When Lu on Hf's site next to N on O's site in monoclinic HfO2 (P21/c) is calculated with DFT-r2SCAN (remark: the host may rearrange around Lu_Hf–N_O(+2); the host may rearrange around Lu_Hf–N_O(+1)), the transition level ε(2+/+) measured from the VBM is 0.76 eV.